{"compound": "orthorhombic Au4Al", "space_group": "Cmmm, #65", "method": "HSE06 hybrid DFT", "volume of the conventional unit cell [Å³]": 182.0, "number of atoms in the cell": 10}
{"compound": "tetragonal K4SeS", "space_group": "P4/mmm, #123", "method": "r2SCAN meta-GGA", "unit-cell volume [Å³]": 214.7, "number of formula units Z": 1}
{"compound": "monoclinic ZnMnN", "space_group": "Cm, #8", "method": "r2SCAN meta-GGA", "unit-cell volume [Å³]": 70.92, "number of formula units Z": 2}
{"compound": "rhombohedral Zr4C3N", "space_group": "R-3m, #166", "method": "DFT (PBEsol)", "cell volume (hexagonal axes) [Å³]": 300.3, "number of formula units Z": 3}
{"compound": "monoclinic Lu2ScSn3O6", "space_group": "C2/m, #12", "method": "DFT (PBEsol)", "conventional cell volume [Å³]": 379.2, "number of formula units Z": 2, "volume per atom [Å³]": 15.80}
{"compound": "tetragonal CdAg3", "space_group": "I4/mmm, #139", "method": "DFT-LDA", "volume of the unit cell (Z = 2) [Å³]": 133.7}
{"compound": "rhombohedral In4Al3P7", "space_group": "R3m, #160", "method": "HSE06 hybrid DFT", "cell volume (hexagonal axes, Z = 3) [Å³]": 982.0}
{"compound": "trigonal Zr2CN", "space_group": "P3m1, #156", "method": "DFT (PBE)", "unit cell volume (12 atoms) [Å³]": 151.5}
{"compound": "1T-TaTe2", "space_group": "P-3m1, #164", "method": "HSE06+D3(BJ)", "unit cell volume [Å³]": 73.14, "number of formula units Z": 1}
{"compound": "tetragonal LuIn", "space_group": "P4/mmm, #123", "method": "DFT (PBE)", "unit cell volume [Å³]": 50.36, "number of atoms in the cell": 2}
{"compound": "O3-NaScO2", "method": "HSE06 hybrid DFT", "unit-cell volume (hexagonal axes) [Å³]": 141.0, "number of atoms in the cell": 12}
{"compound": "triclinic C9H12N2O6", "space_group": "P1, #1", "method": "r2SCAN+rVV10", "volume of the conventional unit cell [Å³]": 473.9, "number of formula units Z": 2}
{"compound": "trigonal Ba2CoCuO6", "space_group": "P-3m1, #164", "method": "DFT (PBEsol)", "remark": "doubtful", "unit-cell volume (Z = 1) [Å³]": 131.9}
{"compound": "SrHfO3", "space_group": "Imma", "method": "r2SCAN0", "volume of the unit cell (20 atoms) [Å³]": 270.6, "volume per atom [Å³]": 13.53}
{"compound": "tetragonal La4Pb3GeO4", "space_group": "I4mm, #107", "method": "r2SCAN meta-GGA", "conventional cell volume (Z = 2) [Å³]": 564.7, "volume per atom [Å³]": 23.53}
{"compound": "PtB2O4", "space_group": "C2/c", "method": "SevenNet-l3i5 (machine-learned potential)", "unit cell volume [Å³]": 257.1, "number of atoms in the cell": 28}
{"compound": "monoclinic LiTaMoO6", "space_group": "Cm, #8", "method": "r2SCAN meta-GGA", "cell volume (18 atoms) [Å³]": 222.8}
{"compound": "Mg3CrN4", "space_group": "I-42m", "method": "r2SCAN+rVV10", "unit cell volume [Å³]": 190.7, "number of formula units Z": 2, "volume per atom [Å³]": 11.92}
{"compound": "trigonal Hf2PtTe6", "space_group": "P-3m1, #164", "method": "r2SCAN+D3(BJ)", "unit cell volume [Å³]": 262.3, "number of atoms in the cell": 9, "volume per atom [Å³]": 29.14}
{"compound": "orthorhombic Nb2Ni", "space_group": "Fmmm, #69", "method": "TM", "unit cell volume [Å³]": 182.8, "number of formula units Z": 4}
{"compound": "tetragonal HgPdS2", "space_group": "I4_1/a, #88", "method": "r2SCAN+rVV10", "volume of the unit cell [Å³]": 638.4, "number of formula units Z": 8, "volume per atom [Å³]": 19.95}
{"compound": "tetragonal MgHgZn2Te4", "space_group": "I-4, #82", "method": "DFT (PBEsol)", "unit cell volume (16 atoms) [Å³]": 491.8}
{"compound": "triclinic ZnBi2F12", "space_group": "P-1, #2", "method": "r2SCAN+D3(BJ)+SOC", "unit cell volume [Å³]": 203.9, "number of atoms in the cell": 15}
{"compound": "monoclinic Y2ZnGa2", "space_group": "C2/m, #12", "method": "r2SCAN meta-GGA", "unit cell volume (20 atoms) [Å³]": 426.8}
{"compound": "monoclinic CaLaMgTaO6", "space_group": "Pc, #7", "method": "r2SCAN+rVV10", "unit cell volume [Å³]": 244.2, "number of atoms in the cell": 20}
{"compound": "C14 Laves phase MgZn2", "method": "r2SCAN meta-GGA", "unit cell volume (Z = 4) [Å³]": 192.1}
{"compound": "VMoGe4", "space_group": "Cmme", "method": "r2SCAN meta-GGA", "conventional cell volume [Å³]": 354.5, "number of formula units Z": 4}
{"compound": "monoclinic HgZnSeTe", "space_group": "Cc, #9", "method": "r2SCAN meta-GGA", "cell volume V [Å³]": 459.6, "number of atoms in the cell": 16}
{"compound": "bcc Ta", "method": "DFT (PBEsol)", "cell volume [Å³]": 35.34, "number of atoms in the cell": 2, "volume per atom [Å³]": 17.67}
{"compound": "rhombohedral NaAsTe2", "space_group": "R-3m, #166", "method": "r2SCAN+rVV10", "conventional cell volume (hexagonal axes) [Å³]": 337.4, "number of formula units Z": 3}
{"compound": "rhombohedral GeS", "space_group": "R3m, #160", "method": "DFT (PBEsol)", "conventional cell volume (hexagonal axes, 6 atoms) [Å³]": 115.0}
{"compound": "orthorhombic Sc3Cu4Ge4", "space_group": "Immm, #71", "method": "r2SCAN meta-GGA", "unit cell volume (22 atoms) [Å³]": 346.1, "volume per atom [Å³]": 15.73}